DFT results

- calcium lanthanum zirconium selenide CaLa2ZrSe6 in P21/c: PET-MAD, harmonic, on a structure that the potential relaxed and DFT didn't lowest Γ-point optical phonon frequency from a machine-learned potential (negative if imaginary) 54 cm^-1, ML-potential frequency of the top Gamma-point phonon excluding the LO shift 252 cm^-1, lowest phonon frequency at cell-doubling wavevectors from a machine-learning potential (negative if imaginary) 32 cm^-1, largest imaginary phonon frequency from a machine-learning potential (given as negative, 0 if none) 0 cm^-1, MLIP maximum phonon frequency 270 cm^-1, average phonon frequency from a machine-learning interatomic potential 129 cm^-1